First-principles data

According to DFT (LDA), cubic AlP (at a pressure of 0.5 GPa) has a V/N of 19.9 Å³/atom.